DFT results

In2CO3 (P63/mcm) by MACE-MPA-0 (machine-learned potential) → volume of the unit cell (Z = 2) 198.8 Å³
In4PSb3 (Amm2) by vdW-DF-cx → unit-cell volume 530.0 Å³, number of formula units Z 2, volume per atom 33.12 Å³
SrCrO2 (Cmcm) by r²SCAN+U+rVV10 → unit cell volume 232.8 Å³, number of formula units Z 4, volume per atom 14.55 Å³
cubic BaSnO3 (Pm-3m) by r²SCAN → unit cell volume 70.50 Å³, number of atoms in the cell 5